DFT results

We ran r2SCAN meta-GGA on orthorhombic Mo₂W₂ZrHf (space group Imm2, no. 44) and found that its cell volume is 218.9 Å³ and its number of formula units Z is 2. When half-Heusler NiScSb (space group F4̄3m, no. 216) is calculated with r2SCAN meta-GGA, the cell volume is 224.4 Å³ and the number of atoms in the cell is 12. We ran r2SCAN meta-GGA on orthorhombic WTaCsO₆ (space group Ima2, no. 46) and found that its cell volume is 563.8 Å³ and its number of atoms in the cell is 36. When BiTaS2Se2 (space group Cm) is calculated with PBE+D3(BJ), the cell volume is 287.0 Å³ and the number of formula units Z is 2. We ran r2SCAN meta-GGA on monoclinic Mo₂Fe₃Tl₂O₁₁ (space group C2, no. 5) and found that its cell volume (36 atoms) is 648.0 Å³. We ran r2SCAN meta-GGA on tetragonal PdCo₂Zr₃ (space group P4/mmm, no. 123) and found that its cell volume is 103.2 Å³, its number of formula units Z is 1 and its volume per atom is 17.20 Å³. We ran DFT (PBEsol) on orthorhombic PbHg₃S₃Te (space group Pmn2₁, no. 31) and found that its cell volume (16 atoms) is 432.2 Å³. When monoclinic BiSb₃Se₄Cl₄ (space group Cm, no. 8) is calculated with HSE06+D3(BJ), the cell volume is 666.6 Å³ and the number of atoms in the cell is 24. When hexagonal NbZrSiC (space group P6̄m2, no. 187) is calculated with r2SCAN+SOC, the cell volume is 119.8 Å³ and the number of formula units Z is 2. When trigonal MoWSi₄C₆ (space group P3m1, no. 156) is calculated with HSE06 hybrid DFT, the cell volume is 133.0 Å³ and the number of formula units Z is 1. When cubic PbPtTi (space group F4̄3m, no. 216) is calculated with r2SCAN meta-GGA, the cell volume (Z = 4) is 249.8 Å³. When orthorhombic La₂Mg (space group Cmcm, no. 63) is calculated with PET-OMat-S (machine-learned potential), the cell volume (12 atoms) is 402.8 Å³. When tetragonal Ni₂LuSi₂ (space group I4/mmm, no. 139) is calculated with DFT (PBEsol), the cell volume is 141.1 Å³ and the number of atoms in the cell is 10. We ran r2SCAN+rVV10 on orthorhombic CoTbO₃ (space group Pnma, no. 62) and found that its cell volume (20 atoms) is 203.6 Å³. We ran DFT-LDA on Cs2NaAlH6 (space group Fm-3m) and found that its cell volume is 579.4 Å³ and its number of atoms in the cell is 40. When orthorhombic GeHf₃C₃Sn (space group Amm2, no. 38) is calculated with HSE06 hybrid DFT, the cell volume (Z = 2) is 296.8 Å³.